DFT results

| crystal | space group | case | functional | remark | result | experiment |
|---|---|---|---|---|---|---|
| Pd12AgSn3 | P4/mmm | - | r2SCAN meta-GGA | - | bare Drude plasma energy 2.99 eV; minimum principal-axis bare plasma energy ħω_p,min 2.65 eV; localized surface plasmon resonance quality factor −ε1/ε2 at 633 nm 0.39; solar energy absorption of an opaque layer 35 %; VLT (10 nm film) 20 %; width of the photon-energy range with hyperbolic dispersion 0.00 eV | - |
| intermetallic NbIr2Cu | #139 | - | r2SCAN meta-GGA | - | Im ε_inter at ħω = 0.5 eV 59; Im ε_inter at ħω = 0.75 eV 38; Im ε_inter at ħω = 1 eV 38; Im ε_inter at ħω = 1.25 eV 36; Im ε_inter at ħω = 1.5 eV 29; Im ε_inter at ħω = 2 eV 19 | - |
| PbBiVO5 (lead bismuth vanadium oxide) | #12 | - | r2SCAN meta-GGA | - | ρ_calc 7.46 g/cm^3 | - |
| YAu3S3 (yttrium gold sulfide) | #15 | - | r2SCAN+rVV10 | - | computed minimum direct band gap 1.85 eV | - |
| MgAl4As4Se | #160 | - | HSE06 hybrid DFT | - | ΔEf -0.8 eV/atom | - |
| thortveitite-type Sc2Ge2O7 | C2/m | at 12 GPa | HSE06+BSE | - | lowest direct exciton binding energy 0.893 eV; energy of the first bright exciton 5.851 eV; strong-absorption edge at α = 10 × 10⁴ cm⁻¹ 5.842 eV; R(589 nm) 11.09 %; index of refraction at 589 nm 1.999 | Sc2Ge2O7 (C2/m) at ambient pressure: refractive index = 1.847 |
| La5YN6 (lanthanum yttrium nitride) | #12 | - | r2SCAN shifted to the HSE06 gap | - | refractive index n (λ → ∞) 3.14; optical permittivity ε_opt 9.85; index of refraction at 589 nm 2.71; long-wavelength birefringence 0.043; birefringence at 589 nm 0.056; E_onset (direct absorption, α = 1/μm) 0.90 eV | - |
| Y2Pt2Te5 (yttrium platinum telluride) | #12 | - | r2SCAN+rVV10 | - | volume 29 Å³ per atom | - |
| C8H24Cl2CuN4O8 | #2 | - | r2SCAN+rVV10 | - | size of the Cl NMR quadrupolar coupling CQ 1.04 MHz; highest Cl NQR frequency 0.597 MHz | - |
| Ta(110) on YOF(0001) (rhombohedral oxyfluoride structure) | - | - | r2SCAN+rVV10 | this method failed a lab check: a work of adhesion's change between two substrates | work of separation 0.620 J/m²; W_adh (upper limit 2 × metal surface energy) 0.620 J/m²; Young–Dupré contact angle 142 ° | - |
| Ba4Ti3O10 (barium titanium oxide) | #42 | Ti vacancy (V_Ti), site 8c at 0 0.14 0.49 | r2SCAN with HSE06 band edges | further charges may be stable | (0/+2) defect level above the top of the valence band 0.93 eV; (0/+2) defect level below the bottom of the conduction band 2.91 eV; (-4/-3) defect level above the top of the valence band 1.69 eV; (-4/-3) defect level below the bottom of the conduction band 2.16 eV | - |
| hafnium orthosilicate (HfSiO4) | #141 | P–H complex (P_Si–H_i) | r2SCAN meta-GGA | the host may rearrange around P_Si–H_i(-6); some electrons of P_Si–H_i(-6) may be the host's own; P_Si–H_i(-6) may not be converged; some electrons of P_Si(-5) may be the host's own; P_Si(-5) may not be converged | pair binding energy (positive if bound) for (P_Si–H_i)′′′′′′ formed from P_Si′′′′′ + H_i′ -0.15 eV | - |
| NaAg2InF8 (sodium silver indium fluoride) | #97 | - | r2SCAN meta-GGA | - | total magnetic moment per atom 0.0 μ_B/atom | - |
| intermetallic Ba3Zn2Ga | #15 | - | DFT (PBEsol) | - | K0 25 GPa | - |
| Sr2SnSe3 (strontium tin selenide) | #71 | - | r2SCAN+rVV10 shifted to the HSE06 gap | - | computed absorption onset relative to the band gap 0.11 eV; E_onset (direct absorption, α = 10/μm) 1.96 eV; photovoltaic efficiency limit of a 0.5 μm film from direct optical transitions 22.5 % | - |
| intermetallic LaCo4Ru | #65 | double counting: fixed, bands: r2scan, kelvin: 600 | r2SCAN+DMFT at 600 K with a fixed double counting | - | DMFT magnetic-ion character of the band-edge states (lesser of the two edge values, 0 if there is no gap or a broad band defines it) 0.00 % | - |
| intermetallic Ba2ZnAl | #123 | - | DFT (PBEsol) | - | ΔEf -0.1 eV/atom | - |
| Mg4MnTa3N8 (magnesium manganese tantalum nitride) | #166 | - | r2SCAN meta-GGA | - | bare Drude plasma energy 3.54 eV; minimum principal-axis bare plasma energy ħω_p,min 2.64 eV; lowest plasmon excitation energy 21.70 eV; solar energy absorption of an opaque layer 66 %; VLT (10 nm film) 69 %; width of the photon-energy range with hyperbolic dispersion 0.17 eV | - |
| C12H14MnN4O14 | #2 | - | r2SCAN+U+rVV10 | - | N 2p PDOS per atom integrated over occupied states 2.0; normalized first moment of the occupied N 2p projected density of states about the VBM -8.49 eV; H 1s PDOS per atom integrated over occupied states 0.5; normalized first moment of the occupied H 1s projected density of states about the VBM -7.59 eV | - |
| InCrAsO6 | #102 | - | r2SCAN+U shifted to the HSE06 gap | - | index of refraction at 589 nm for light polarized perpendicular to the c-axis 2.88; c-axis refractive index at 589 nm 2.49 | - |
| GeInSbSe | #156 | - | r2SCAN+rVV10 | - | ΔEf -0.3 eV/atom | - |
| Nb2P4O15 | #4 | Cl-on-O substitution (Cl_O), site 2a at 0.16 0.21 0.32 | r2SCAN with HSE06 band edges | further charges may be stable | (0/+1) defect level above the top of the valence band 3.88 eV; (0/+1) defect level below the bottom of the conduction band 1.46 eV | - |
| thiospinel CoRh2S4 | #227 | (100) slab, terminated by 2 S over 2 Rh, from the bulk band edges | r2SCAN meta-GGA | - | CBM depth below vacuum 5.3 eV | - |
| Hf(CN2)2 | Pbcn | Mn on Hf's site | the study of a defect (r2SCAN, along one configuration coordinate) | - | FWHM of the defect emission band at room temperature 0.55 eV; defect electron-phonon coupling strength (Huang-Rhys S) 10.7 | - |
| γ-BiB3O6 | P21/c | - | r2SCAN meta-GGA | - | conduction-band effective mass along b 2.2 m0; electron effective mass along [101] 2.5 m0; conduction-band effective mass at 28° from [10−1] 5.5 m0 | - |
| C10H13NO2S | #2 | - | r2SCAN+rVV10 | - | elastic constant C11 13.7 GPa; elastic constant C12 5.3 GPa; elastic constant C13 8.3 GPa; elastic constant C22 20.9 GPa; elastic constant C23 8.2 GPa; elastic constant C33 16.4 GPa | - |
| Cs6H2BrF3 | #12 | - | r2SCAN+rVV10 | - | size of the Br NMR quadrupolar coupling CQ 8.01 MHz; highest Br NQR frequency 4.29 MHz | - |
| A-type yttrium(III) oxide | - | - | SevenNet-0 (machine-learned potential) | - | K0 141 GPa | Y2O3 (Ia-3): bulk modulus = 145 GPa |
| Cr8P5 | Amm2 | - | r2SCAN meta-GGA | - | density of states at the Fermi level 0.39 per eV per atom | - |
| Sc3AsSe2 | Immm | - | r2SCAN meta-GGA | 93% if the elements aren't told apart | proportion of the equilibrium particle surface occupied by the dominant facet type 59 % | - |
| YZnPO | #166 | - | r2SCAN meta-GGA | - | shear modulus 61.8 GPa; Young's modulus (Y) 156 GPa; ν 0.26; ρ_calc 5.09 g/cm^3; bulk modulus 108 GPa; universal elastic anisotropy (AU) 0.10 | - |
| AlNbO4 (001) with a monoclinic Al2O3 (100) overlayer | - | - | r2SCAN+rVV10 with HSE06 band edges | - | ΔEv (Al2O3 relative to AlNbO4) 0.126 eV; ΔEc (Al2O3 relative to AlNbO4) 1.65 eV | - |